{"formula": "K2NaScF6", "sg": "P4/mmm", "xc": "LDA", "cell volume (10 atoms) [Å³]": 139.5, "volume per atom [Å³]": 13.95}
{"formula": "antiperovskite tetramanganese nitride", "xc": "r2SCAN", "cell volume (Z = 1) [Å³]": 63.26, "volume per atom [Å³]": 12.65}
{"formula": "trigonal As1 In3 P2", "sg": "P3m1", "xc": "LDA", "cell volume (6 atoms) [Å³]": 154.7}
{"formula": "tetragonal Ca1 N5 Zr4", "sg": "I4/m", "xc": "r²SCAN+rVV10", "cell volume (20 atoms) [Å³]": 245.5}
{"formula": "tetragonal B1 Fe1 Y1", "sg": "P4/nmm", "xc": "r2SCAN", "cell volume [Å³]": 95.46, "number of formula units Z": 2}
{"formula": "Ca2PtAuN", "sg": "P4/mmm", "xc": "r2SCAN", "cell volume [Å³]": 96.04, "number of atoms in the cell": 5}
{"formula": "ScBiO3", "sg": "P21/c", "xc": "MACE-MPA-0 (machine-learned potential)", "cell volume (Z = 4) [Å³]": 291.4}
{"formula": "hexagonal As2 Cu1 Sr2 Zn1", "sg": "P-6m2", "xc": "SCAN", "cell volume (6 atoms) [Å³]": 138.3}